Computed values

| Crystal | Space group | Functional | Superconducting temperature by isotropic Eliashberg theory [K] | expt. |
|---|---|---|---|---|
| cubic HfP (hafnium monophosphide) | Fm3̄m | isotropic Eliashberg theory in PBEsol | 3.2 | - |
| YPt5Al2 | I4/mmm | isotropic Eliashberg theory in PBEsol | 0.0 | - |
| ScCuSi | P63mc | isotropic Eliashberg theory in PBEsol | 0.0 | - |
| hexagonal ScPdIn | P6̄2m | isotropic Eliashberg theory in r2SCAN | 0.4 | - |
| tetragonal ThBe₂Si₂ | I4/mmm | isotropic Eliashberg theory in PBEsol | 2.5 | - |
| tetragonal ErB₂C₂ | P4/mbm | isotropic Eliashberg theory in r2SCAN | 3.2 | - |
| cubic Laves phase YIr₂ | - | isotropic Eliashberg theory in PBEsol | 0.0 | superconducting temperature = 1.38 K |
| W2B | Cmcm | isotropic Eliashberg theory in PBEsol | 2.0 | W2B (I4/mcm): superconducting temperature = 3.1 K |